Calculations on BiCu$_{3}$O$_{6}$ in Cmmm with r2SCAN+DMFT at 600 K yield a spectral weight on magnetic ions normalised to the total at the poorer edge of the DMFT energy gap, assigned 0 if there is no gap or a broad band sets it of 0.00 % and an electronic heat capacity coefficient by DMFT of 31.1 mJ/(mol K²).
With r²SCAN, we obtain for La$_{2}$PtAu$_{3}$Ga$_{4}$ in P$\bar{4}$m2 an E$_{hull}$ of 27 meV per atom, a cohesive energy per atom of 4.34 eV atom⁻¹, a D(E$_{F}$) of 0.49 per eV per atom, a bare Sommerfeld coefficient of 11.5 mJ/(mol K²), a D$_{calc}$ of 10.87 g cm⁻³ and a ΔE$_{f}$ with SOC of -0.837 eV atom⁻¹.
With r²SCAN, we obtain for Pt$_{8}$In in I4/mmm an E$_{hull}$ of 0.0 meV per atom, a cohesive energy per atom of 5.51 eV atom⁻¹, a D(E$_{F}$) of 1.05 per eV per atom, a bare Sommerfeld coefficient of 22.23 mJ/(mol K²), a D$_{calc}$ of 19.73 g cm⁻³ and a ΔE$_{f}$ with SOC of -0.180 eV atom⁻¹.
Calculations on NbCo$_{3}$ in I4/mmm with PBEsol+DMFT yield a Sommerfeld coefficient of 27.100 mJ/(mol K²).
With r²SCAN, we obtain for WCo$_{2}$Ni in P4/mmm an E$_{hull}$ of 149 meV per atom, a cohesive energy per atom of 5.39 eV atom⁻¹, a D(E$_{F}$) of 0.44 per eV per atom, a bare Sommerfeld coefficient of 4.16 mJ/(mol K²), a D$_{calc}$ of 13 g cm⁻³ and a ΔE$_{f}$ with SOC of 0.130 eV atom⁻¹.
Calculations on NaHoS2 in R-3m with r²SCAN yield a vibrational entropy S$_{vib}$ at T = 50 K of 11.6 J/(mol K), a vibrational entropy S$_{vib}$ at T = 100 K of 40.0 J/(mol K), a vibrational entropy S$_{vib}$ at T = 200 K of 91.2 J/(mol K), a vibrational entropy S$_{vib}$ at T = 298 K of 127.2 J/(mol K), a vibrational entropy S$_{vib}$ at T = 600 K of 194.4 J/(mol K) and a vibrational entropy S$_{vib}$ at T = 1000 K of 244.8 J/(mol K).
Calculations on VCrP in P-62m (on the lattice of TiCrP) with PBEsol+DMFT yield a Sommerfeld coefficient of 10.275 mJ/(mol K²).
Calculations on MgRh$_{3}$O$_{6}$ in P2/m with r²SCAN yield an E$_{hull}$ of 73 meV per atom, a cohesive energy per atom of 4.77 eV atom⁻¹, a D(E$_{F}$) of 0.38 per eV per atom, a bare Sommerfeld coefficient of 8.9 mJ/(mol K²) and a D$_{calc}$ of 6.54 g cm⁻³.
With r²SCAN, we obtain for CuZn with 1/10 substitution of Zn atoms by Pb (remark: it fails the test of stability) a relative formation volume of -4.62 %, an enthalpy of formation of -0.0255 eV/atom and an energy with respect to the most stable combination of other phases of 0.072 eV/atom.
With r²SCAN, we obtain for Cu$_{6}$ZrWS$_{8}$ in F$\bar{4}$3m a constant-volume heat capacity (Cv, 50 K) of 104 J/(mol K), a constant-volume heat capacity (Cv, 100 K) of 219 J/(mol K), a constant-volume heat capacity (Cv, 200 K) of 325 J/(mol K), a constant-volume heat capacity (Cv, 298 K) of 362 J/(mol K), a constant-volume heat capacity (Cv, 600 K) of 389 J/(mol K) and a constant-volume heat capacity (Cv, 1000 K) of 395 J/(mol K).
With PBEsol+DMFT, we obtain for TaV$_{2}$ in Cmmm (+1.6% strain along [100], no Poisson relaxation) a Sommerfeld coefficient of 15.996 mJ/(mol K²).
Calculations on ordered V$_{2}$In$_{0.5}$Al$_{0.5}$ in P4/mmm with r²SCAN yield an E$_{hull}$ of 86 meV per atom, a cohesive energy per atom of 4.24 eV atom⁻¹, a D(E$_{F}$) of 1.10 per eV per atom, a bare Sommerfeld coefficient of 7.74 mJ/(mol K²) and a D$_{calc}$ of 6.27 g cm⁻³.
Calculations on La$_{3}$NiAl$_{2}$O$_{9}$ in P$\bar{3}$m1 with r2SCAN+U yield an E$_{hull}$ of 43 meV per atom, a D(E$_{F}$) of 0.11 per eV per atom, a bare Sommerfeld coefficient of 3.9 mJ/(mol K²) and a D$_{calc}$ of 6.76 g cm⁻³.
Calculations on a-Co$_{66}$Ta$_{17}$B$_{11}$Ga$_{6}$ with r²SCAN (remark: a learned potential made the glass) yield a S$_{vib}$(300 K) of 3.51 k_B per atom and a zero-point vibrational energy (ZPVE) of 40.6 meV per atom.
Calculations on Co3NiCu2 in P4mm (-0.5% biaxial strain in the (001) plane) with PBEsol+DMFT yield a Sommerfeld coefficient of 64.32 mJ/(mol K²).
Calculations on LaMnSi$_{2}$ in Cmcm with r²SCAN yield an E$_{hull}$ of 0.0 meV per atom, a cohesive energy per atom of 4.78 eV atom⁻¹, a D(E$_{F}$) of 0.38 per eV per atom, a bare Sommerfeld coefficient of 3.56 mJ/(mol K²) and a D$_{calc}$ of 5.29 g cm⁻³.